DFT results

La5PtSb2 (Pbam) by r²SCAN+rVV10 → volume of the unit cell 505.3 Å³, number of atoms in the cell 16
cubic NaPbIrH6 (F-43m) by GGA-PBEsol → volume of the unit cell 400.7 Å³, number of formula units Z 4, volume per atom 11.13 Å³
cubic ErCd (Pm-3m) by DFT-LDA → volume of the unit cell (Z = 1) 48.26 Å³
trigonal PtNiAl3 (P3m1) by MACE-MPA-0 (machine-learned potential) → volume of the unit cell (5 atoms) 75.55 Å³